Simulation summary

monoclinic LiYO2 (P21/c) | r2SCAN meta-GGA | c_V(298 K): 0.610 J/(g K)
Ru (0001) on a scheelite-structured SrMoO4 (112) substrate | r2SCAN+rVV10 | interfacial distance: 1.64 Å
double perovskite NaCa2IO6, sodium antisite on the calcium site, chemical potentials set by the host's decomposition products | r2SCAN with HSE06 band edges (remark: further charges may be stable) | formation energy (charge +1, Fermi level at VBM): 2.35 eV | formation energy (charge 0, Fermi level at VBM): 1.56 eV | formation energy (charge -1, Fermi level at VBM): 3.04 eV
As4 Ca3 Pt2 (C2/m) | r2SCAN meta-GGA | imaginary dielectric function ε_2 (interband only) at 3 eV: 12 | imaginary dielectric function ε_2 (interband only) at 5 eV: 6.6